DFT results

Formula & Symmetry & Method & Remark & Total spin moment [μB/formula unit] \\
\hline
B20 MnSi & - & AM05 & - & 0.85 \\
RuSrS3 & No. 221 & GGA-PBE & another spin order may be lower & 2.67 \\
RbCePo2 & P63/mmc & r2SCAN+rVV10 & - & 0.00 \\
PtP2O7 & No. 14 & r2SCAN meta-GGA & - & 0.00 \\
Ta2AlCS2 & No. 194 & r2SCAN+rVV10 & - & 0.00 \\
NaSbSe2 & No. 227 & r2SCAN+rVV10 & - & 0.00 \\
MnNb2O6 & Pbcn & revPBE & in its own antiferromagnetic order & 0.00 \\
Cu2Co2Ca3As4 & No. 164 & r2SCAN meta-GGA & - & 0.00 \\